With r2SCAN+U, we obtain for Cd2CrF8Na (Cmmm) a cell volume V of 333.1 Å³ and a number of atoms in the cell of 24.
With r2SCAN meta-GGA, we obtain for Sb2SnZr2 (P4/mbm) a unit cell volume (10 atoms) of 240.5 Å³.
With PBE+U, we obtain for Nb3O13Pt4V (R3m) a conventional cell volume (hexagonal axes, Z = 3) of 858.1 Å³.
With PET-OMAD-S (machine-learned potential), we obtain for Al2Ta3 (P4/mbm) a cell volume (Z = 2) of 165.8 Å³.